Simulation summary

Compound & Symmetry & Case & Functional & Remark & Result \\
\hline
trigonal ordered GaSe0.375S0.625 & P3m1 & neutral selenium vacancy defect (site 2 of 3), 48-atom cell & HSE06+D3 & - & mean outward shift of the defect site's first shell of neighbours -0.346 Å; largest shift of a host atom 0.350 Å \\
La3CuO2S3 & Pnma & La vacancy, site 4c at 0.37 0.25 0.1, in the growth that favours it most & r2SCAN with HSE06 band edges & further charges may be stable & formation energy with Fermi level at valence band top (charge -2) 2.66 eV; formation energy with Fermi level at valence band top (charge -3) 3.08 eV \\
SrLu2Se4 & Pnma & - & HSE06 & - & calculated band gap 2.17 eV \\
hexagonal ordered Rb2.5Li0.5Sb & P6_3/mmc & - & r2SCAN+rVV10 shifted to the HSE06 gap & - & calculated onset above band gap 0.42 eV; onset of direct absorption at 10 per μm 2.01 eV; direct absorption at 589 nm 13 per μm; efficiency of an ideal solar cell 0.5 μm thick by direct absorption 18.4 % \\
SnS/ZrNI heterobilayer & - & - & HSE06 with r2SCAN's spin-orbit shift & - & calculated lower sheet's gap 1.168 eV; calculated upper sheet's gap 2.126 eV \\
cubic YMgCuAg & F-43m & - & r2SCAN & - & mean Bader basin volume (Y) 15.8 Å³; mean Bader basin volume (Mg) 7.0 Å³; mean Bader basin volume (Cu) 25.8 Å³; mean Bader basin volume (Ag) 30.1 Å³ \\
monoclinic CoSnAs & P2_1/c & - & r2SCAN & - & states at Fermi level with spin-orbit coupling 0.45 per eV per atom \\
rhombohedral Na3Ni3IO8 & R-3m & - & r2SCAN+U & - & electrons per atom (filled shells, Ni 3d) 8.2; band centre from the valence band top (filled shells, Ni 3d) -3.13 eV; electrons per atom (filled shells, I 5p) 1.4; band centre from the valence band top (filled shells, I 5p) -7.81 eV; electrons per atom (filled shells, O 2p) 5.1; band centre from the valence band top (filled shells, O 2p) -3.58 eV \\
monoclinic La3Co3Sb & P2_1/m & - & r2SCAN & - & sizes of spin moments (with spin-orbit coupling, La) 0.16 μB; sizes of spin moments (with spin-orbit coupling, Co) 1.72 μB \\
triclinic Rb2IClF6 & P1 & - & r2SCAN & - & mean Bader charge (Rb) 0.91 e; mean Bader charge (I) 3.10 e; mean Bader charge (Cl) -0.76 e; mean Bader charge (F) -0.69 e \\
InGa3Te3Se & P3m1 & +1.5% biaxial strain in the (0001) plane, other dimensions held & HSE06+D3 & - & calculated smallest direct gap 1.036 eV; energy relative to the unstrained cell 3.585 meV/atom; mean in-plane stress, positive in tension 1.543 GPa \\
HfNbMn2 & Fm-3m & no spin & r2SCAN & - & calculated band gap 0.00 eV \\
Ca4GeN4 & P21/c & - & r2SCAN & - & rms displacement at 298 K (Ca, a) 0.087 Å; rms displacement at 298 K (Ca, b) 0.080 Å; rms displacement at 298 K (Ca, c) 0.084 Å; rms displacement at 298 K (Ge, a) 0.062 Å; rms displacement at 298 K (Ge, b) 0.065 Å; rms displacement at 298 K (Ge, c) 0.066 Å \\
tetragonal CaCo4Ge6 & I-42m & - & r2SCAN & - & volume 15.0 Å³/atom \\
monoclinic Pr2AlGe6 & C2/m & - & r2SCAN & - & shear modulus 45.4 GPa; Young's modulus 114 GPa; Poisson ratio 0.26; density 6.39 g/cm³; hydrostatic bulk modulus 78.0 GPa; universal anisotropy index 0.42 \\
orthorhombic Mo2CuRh & Pmm2 & - & r2SCAN & - & density of states within about 0.2 eV of the Fermi level 0.689 states/eV per atom; mean Fermi velocity 4.087 10⁵ m/s; Drude plasma energy (mean over directions) 5.341 eV; resistivity times mean free path, ρλ (mean over directions) 8.589 10⁻¹⁶ Ω m² \\